DFT results

HSE06 predicts that AlSeCl [C2/m, No. 12] has a calculated band gap of 4.2 eV. OFR2 gives AgScS$_{2}$ [P3m1, No. 156] a calculated band gap of 1.6 eV. r²SCAN gives Ti$_{5}$CrSe$_{6}$ [P$\bar{3}$1m, No. 162] (remark: doubtful: it relaxed to a cell whose proportions differ from the given one's by over 8%) a calculated band gap of 0.0 eV. HSE06 gives Na2S [Pnma] a calculated band gap of 3.1 eV. r2SCAN+rVV10 gives CsK$_{2}$TlBr$_{4}$ [P2/m, No. 10] a calculated band gap of 4.1 eV. HSE06 predicts that C$_{9}$H$_{15}$F$_{3}$O$_{3}$ [P6$_{3}$, No. 173] has a calculated band gap of 6.5 eV. HSE06 predicts that SrI2Br4 [I41/a] has a calculated band gap of 2.0 eV. MS0 gives Ti2Cd [I4/mmm] (on the lattice of Ti2Zn) a calculated band gap of 0.0 eV. HSE06 predicts that Ac$_{3}$FeAl$_{2}$O$_{9}$ [P$\bar{3}$m1, No. 164] has a calculated band gap of 3.7 eV. HSE06 gives YTc2O8 [P-3m1] a calculated band gap of 0.0 eV. mTASK gives Ba$_{4}$SbI$_{4}$Cl [Immm, No. 71] a calculated band gap of 2.8 eV. HSE06 gives NdTeF [P4/nmm, No. 129] (remark: 4f levels left out) a calculated band gap of 1.1 eV. rVV10 predicts that C$_{6}$H$_{12}$N$_{2}$O$_{8}$ [P$\bar{1}$, No. 2] has a calculated band gap of 3.5 eV. HSE06 gives MnSnS$_{4}$ [P2/m, No. 10] a calculated band gap of 0.9 eV. HSE06 gives CoCr2Ti3(PO4)6 [P1] a calculated band gap of 1.9 eV. HSE06 gives CsCl-type TlI a calculated band gap of 2.2 eV. Measurements on TlI (Cmcm) find a band gap of 2.8 eV. GGA-PBEsol gives Fe$_{2}$Co$_{4}$AlIn [P4/nmm, No. 129] a calculated band gap of 0.0 eV. HISS+SOC gives W$_{3}$Si$_{2}$ [P4/mbm, No. 127] (under biaxial strain of +1% in the (001) plane) a calculated band gap of 0.0 eV. HSE06 gives KSrVO4 [Pnma] a calculated band gap of 5.5 eV. HSE06 predicts that Ti2Fe3Sn2 [R3m] has a calculated band gap of 0.0 eV. HSE06 predicts that a random alloy of Ni0.333Cu0.667Nb2O6 [Pbcn] has a calculated band gap of 3.4 eV. revTPSS gives RuBC [Pmm2, No. 25] ((1+1) SL) a calculated band gap of 0.0 eV. HSE06 gives C12H19Cl3O3Si2 [P-1] a calculated band gap of 4.9 eV. HSE06 gives TiCoCu [Cmcm, No. 63] a calculated band gap of 0.0 eV. HSE06 predicts that La$_{3}$Ag$_{3}$Sb$_{4}$ [I$\bar{4}$3d, No. 220] has a calculated band gap of 0.8 eV. HSE06 gives C$_{14}$H$_{12}$InN$_{5}$O$_{8}$ [Aea2, No. 41] a calculated band gap of 4.3 eV. r2SCAN+rVV10 predicts that Rb$_{3}$PbSn$_{2}$Cl$_{9}$ [P$\bar{3}$m1, No. 164] has a calculated band gap of 1.3 eV. GGA-PBEsol gives In$_{2}$Al$_{3}$AsP$_{4}$ [R3m, No. 160] a calculated band gap of 0.7 eV. HSE06 gives RhSbS [Pmn2$_{1}$, No. 31] (uniaxial strain ∥ [100]: -1.5%) (remark: doubtful) a calculated band gap of 0.5 eV. DD-RSH-CAM with spin-orbit coupling gives Ga$_{19}$P$_{7}$Se$_{13}$ [Cm, No. 8] a calculated band gap of 1.6 eV. HSE06 gives Cs$_{3}$ScNp$_{2}$Te$_{6}$ [C2/m, No. 12] a calculated band gap of 1.3 eV. HSE06 predicts that La3IrSi2 [Pnma] has a calculated band gap of 0.0 eV.